First-principles data

We ran DFT-r2SCAN on YSc2B6 (space group P6/mmm) and found that its smallest boron–boron separation d_min is 1.78 Å, its minimum Sc–B interatomic distance is 2.59 Å and its minimum Y–B interatomic distance is 2.62 Å. When SrHf3N4 (space group P63/mmc) is calculated with DFT-r2SCAN, the imaginary dielectric function ε2 (interband only) at 0.5 eV is 11, the imaginary dielectric function ε2 (interband only) at 0.75 eV is 5.7, the imaginary dielectric function ε2 (interband only) at 1 eV is 28, the imaginary dielectric function ε2 (interband only) at 1.25 eV is 16, the imaginary dielectric function ε2 (interband only) at 1.5 eV is 11 and the imaginary dielectric function ε2 (interband only) at 2 eV is 2.0. When orthorhombic perovskite strontium zirconium oxide (space group Pnma) (shear strain of +4.5% between the [010] and [100] directions) is calculated with DFT-PBEsol, the minimum optical phonon frequency ω_min at the Γ point (imaginary modes negative) is 90.20 1/cm, the ⟨ε∞⟩ is 4.674 and the zero-frequency electronic refractive index (directional average) is 2.162. When P63/mmc Zr2InN(0001) on Fm-3m CaTe(100) is calculated with r2SCAN+rVV10 with HSE06 band edges (remark: this method failed a lab check: a barrier's change between two metals on one substrate), the electron Schottky barrier is 0.12 eV and the hole Schottky barrier is 1.90 eV. When Gd2ReC2 (space group Pnma) is calculated with DFT-r2SCAN, the rhenium electric field gradient (Vzz) is -44.0 ×10²¹ V/m², the quadrupole asymmetry parameter for rhenium is 0.81, the unsigned quadrupole coupling constant (QCC) of Re is 2066 MHz and the maximum rhenium nuclear quadrupole resonance (NQR) frequency is 564 MHz. We ran DFT-HSE06 on Cs2CoPd3F12 (space group P-1) and found that its theoretical minimum direct energy gap is 2.03 eV. We ran r2SCAN+rVV10 shifted to the HSE06 gap on NpIClF (space group R3m) and found that its real part of the refractive index at 589 nm with the electric field perpendicular to c is 2.03 and its index of refraction along c at a wavelength of 589 nm is 2.00. When CaMg4Pt2 (space group P42/mnm) is calculated with DFT-r2SCAN, the electronic density of states N(EF) with SO coupling is 0.41 per eV per atom and the binding energy per atom relative to free atoms (SOC included) is 3.40 eV atom⁻¹. We ran r2SCAN+rVV10 on CuTe3 (space group R-3m) and found that its partial DOS of Cu 3d states at EF per eV and Cu atom is 0.13, its partial DOS of Te 5s states at EF per eV and Te atom is 0.026 and its partial DOS of Te 5p states at EF per eV and Te atom is 0.54. When the (0001) surface of Sc2HfC2 (space group P-3m1) is calculated with r2SCAN+D4, the work function φ is 3.80 eV. When GdIr (space group P63/mmc) is calculated with DFT-HSE06, the ΔEf is -0.72 eV atom⁻¹. We ran DFT-r2SCAN on Mg2ZnAsN (space group P4/mmm) and found that its valence-band hole effective mass within the ab plane is 0.30 m_e and its hole eff. mass (c direction) is 0.45 m_e. We ran DFT-r2SCAN on ScCo2Ge2 (space group I4/mmm) and found that its g(EF) is 0.41 per eV per atom. When Ni3CrSe2S2 (space group Cmm2) is calculated with DFT-r2SCAN, the partial DOS of Ni 3d states at EF per eV and Ni atom is 1.04, the partial DOS of Cr 3d states at EF per eV and Cr atom is 0.77, the partial DOS of Se 4p states at EF per eV and Se atom is 0.43 and the partial DOS of S 3p states at EF per eV and S atom is 0.34. When the (11-3) surface plane of SrRh3P2 (space group C2/m) is calculated with DFT-PBEsol, the E_surf is 1.33 J/m2. We ran DFT-PBEsol on a (110) film of Rb3Bi (about 10 Å thick, with K for the outermost Rb) and found that its theoretical Eg is 0.00 eV.